| Formula | Symmetry | Method | Result |
|---|---|---|---|
| Bi10Sr11 | I4/mmm | r²SCAN+rVV10 | mean atoms-in-molecules (AIM) basin volume for Sr 22.1 Å^3; mean atoms-in-molecules (AIM) basin volume for Bi 51.2 Å^3 |
| Bi4Rh4Nb3Li | I-42m | r²SCAN | mean atoms-in-molecules (AIM) basin volume for Li 3.8 Å^3; mean atoms-in-molecules (AIM) basin volume for Nb 16.1 Å^3; mean atoms-in-molecules (AIM) basin volume for Rh 21.7 Å^3; mean atoms-in-molecules (AIM) basin volume for Bi 27.1 Å^3 |
| Sn5In6Sr | Immm | r²SCAN | mean atoms-in-molecules (AIM) basin volume for Sr 20.9 Å^3; mean atoms-in-molecules (AIM) basin volume for In 27.6 Å^3; mean atoms-in-molecules (AIM) basin volume for Sn 29.2 Å^3 |
| Ta2CrZn2O8 | P-1 | r²SCAN+U | mean atoms-in-molecules (AIM) basin volume for Zn 9.4 Å^3; mean atoms-in-molecules (AIM) basin volume for Cr 10.1 Å^3; mean atoms-in-molecules (AIM) basin volume for Ta 9.3 Å^3; mean atoms-in-molecules (AIM) basin volume for O 12.7 Å^3 |
| HgThV2O8 | I-4m2 | r²SCAN | mean atoms-in-molecules (AIM) basin volume for Hg 17.0 Å^3; mean atoms-in-molecules (AIM) basin volume for Th 17.0 Å^3; mean atoms-in-molecules (AIM) basin volume for V 7.5 Å^3; mean atoms-in-molecules (AIM) basin volume for O 15.2 Å^3 |
| Hf3Ru5B2 | P4/mbm | r²SCAN | mean atoms-in-molecules (AIM) basin volume for Hf 12.5 Å^3; mean atoms-in-molecules (AIM) basin volume for Ru 17.2 Å^3; mean atoms-in-molecules (AIM) basin volume for B 7.8 Å^3 |
| Bi2Mn2Ca | P2_1/m | r²SCAN | mean atoms-in-molecules (AIM) basin volume for Ca 15.5 Å^3; mean atoms-in-molecules (AIM) basin volume for Mn 16.4 Å^3; mean atoms-in-molecules (AIM) basin volume for Bi 42.0 Å^3 |
| GaFeBi2O6 | Cm | r²SCAN+U | mean atoms-in-molecules (AIM) basin volume for Bi 18.9 Å^3; mean atoms-in-molecules (AIM) basin volume for Fe 8.5 Å^3; mean atoms-in-molecules (AIM) basin volume for Ga 8.0 Å^3; mean atoms-in-molecules (AIM) basin volume for O 13.2 Å^3 |
| Ni5AgZn6 | Cmmm | r²SCAN | mean atoms-in-molecules (AIM) basin volume for Ni 12.3 Å^3; mean atoms-in-molecules (AIM) basin volume for Ag 15.9 Å^3; mean atoms-in-molecules (AIM) basin volume for Zn 11.5 Å^3 |
| B2S3 | P21/c | r²SCAN+rVV10 | mean atoms-in-molecules (AIM) basin volume for B 4.3 Å^3; mean atoms-in-molecules (AIM) basin volume for S 29.9 Å^3 |
| Al2SrBa2Sb4 | C2/m | r²SCAN+rVV10 | mean atoms-in-molecules (AIM) basin volume for Ba 30.6 Å^3; mean atoms-in-molecules (AIM) basin volume for Sr 19.9 Å^3; mean atoms-in-molecules (AIM) basin volume for Al 11.8 Å^3; mean atoms-in-molecules (AIM) basin volume for Sb 48.9 Å^3 |
| AlPt2Sc2 | C2/c | r²SCAN | mean atoms-in-molecules (AIM) basin volume for Sc 11.3 Å^3; mean atoms-in-molecules (AIM) basin volume for Pt 28.6 Å^3; mean atoms-in-molecules (AIM) basin volume for Al 11.4 Å^3 |